Task: estimate the r2SCAN+U+rVV10 result for CsLaCoCl6 (C2).
Answer: magnitude of e²qQ/h at the La site 29.1 MHz, highest La NQR frequency 6.19 MHz, EFG V_zz (Co) 8.02 ×10²¹ V/m², η_Q(Co) 0.18, magnitude of e²qQ/h at the Co site 81.4 MHz and highest Co NQR frequency 17.4 MHz

Task: estimate the DFT (r2SCAN) result for In₃Ag₅Mg₂ (C2/m).
Answer: unscreened Drude ħω_p 6.25 eV, minimum unscreened plasma energy over polarizations 5.38 eV, energy of the lowest plasmon mode 9.53 eV, −ε′/ε″ (633 nm) 0.78, total solar absorptance of an opaque surface 23 % and visible light transmittance of a 10 nm film 17 %